Computed values

crystal  symmetry  system  theory  remark  result
GaSb  -  Mn migration by the interstitial mechanism, zinc-blende, charge +1, unpaired electrons: 4  RPA+ on HSE06's orbitals  -  E_m (3D) 0.24 eV
Ga₃Pb₃Ge₂SbO₁₄  P321  Pb diffusing interstitially, ion charge: 2, path: the easiest  HSE06 on a learned potential's paths  -  migration barrier 0.38 eV
BN  -  Ni migration by the interstitial mechanism, zinc-blende, charge +2, unpaired electrons: 2  RPA+ on HSE06's orbitals  In earlier runs, with structures that HSE06 relaxed itself, its barrier was 1.55 eV, so r2SCAN's may not suit this or the later methods; this method missed its lab check  E_m (3D) 1.38 eV
GaP (gallium phosphide)  -  Hf diffusing interstitially, net charge +4  HSE06  -  E_m (3D) 2.40 eV
bixbyite indium oxide  -  migration of the N_{O}–V_{O} pair, singly positive  r2SCAN  this method missed its lab check  E_m (3D) 1.66 eV
ZrO2  P21/c  Pd migration by the interstitial mechanism, monoclinic, charge 0  r2SCAN  -  migration barrier within the (1 0 0) plane 2.36 eV; upper limit on E_mig for 3D diffusion 2.60 eV
corundum alumina  -  Cl diffusing interstitially, singly positive  RPA+ on HSE06's orbitals  this method missed its lab check  E_m (3D) 1.73 eV
diamond-cubic carbon  -  Pd diffusing interstitially, net charge 0  HSE06  -  E_m (3D) 3.88 eV
ZnO  -  Pt migration by the interstitial mechanism, wurtzite, charge 0  r2SCAN  this method missed its lab check  migration energy within the (0 0 1) plane 1.29 eV
rutile tin dioxide  -  Ni diffusing interstitially, doubly positive, unpaired electrons: 2  CCSD(T) embedded in RPA+  By the program's test, r2SCAN's top is a crossing of two electronic states, and not a smooth saddle; this method missed its lab check  energy barrier to migration along [0 0 1] 0.83 eV
wurtzite beryllium oxide  -  Ru diffusing interstitially, singly positive, unpaired electrons: 1  r2SCAN  -  migration barrier within the (0 0 1) plane 1.18 eV; upper limit on E_mig for 3D diffusion 1.45 eV
rutile germanium dioxide  -  Cl diffusing interstitially, singly positive  r2SCAN  -  migration energy (E_m) parallel to [0 0 1] 0.83 eV; upper limit on E_mig for 3D diffusion 1.27 eV
bulk 2H-tungsten disulfide  -  Co diffusing interstitially, net charge 0, unpaired electrons: 1  r2SCAN  this method missed its lab check  migration energy within the (0 0 1) plane 1.02 eV
InP (indium phosphide)  -  Al diffusing interstitially, triply positive  r2SCAN  -  E_m (3D) 1.63 eV
MgO (magnesium oxide)  -  N diffusing interstitially, singly positive, unpaired electrons: 2  RPA+ on HSE06's orbitals  this method missed its lab check  E_m (3D) 2.48 eV
bulk 2H-molybdenum disulfide  -  O diffusing interstitially, net charge 0  RPA+ on r2SCAN's orbitals  this method missed its lab check  migration energy within the (0 0 1) plane 1.72 eV
β-gallium oxide  -  migration of the Ge_{Ga}–V_{Ga} pair, doubly negative  HSE06  -  migration energy (E_m) parallel to [0 1 0] 3.00 eV; highest saddle-point energy for solute jumps 3.00 eV
GaN (gallium nitride)  -  Sn diffusing interstitially, doubly positive  HSE06  -  migration barrier within the (0 0 1) plane 1.34 eV
α-quartz silica  -  H diffusing interstitially, singly positive  r2SCAN  this method missed its lab check  energy barrier to migration along [0 0 1] 0.31 eV
orthorhombic yttrium fluoride  -  vacancy-mediated F self-diffusion, singly positive  HSE06  not checked against measurements  single-hop energy barrier at the third-shortest hop distance of 2.58 Å 0.25 eV
Si (silicon)  -  Pd diffusing interstitially, net charge 0  r2SCAN  -  E_m (3D) 0.16 eV